{"formula": "Au8ZnIn2 intermetallic", "sg": "Immm, orthorhombic", "xc": "DFT-r2SCAN", "Au 5d contribution to N(EF) in states per eV per Au atom": 0.078, "Zn 3d contribution to N(EF) in states per eV per Zn atom": 0.006, "In 5s contribution to N(EF) in states per eV per In atom": 0.14, "In 5p contribution to N(EF) in states per eV per In atom": 0.41}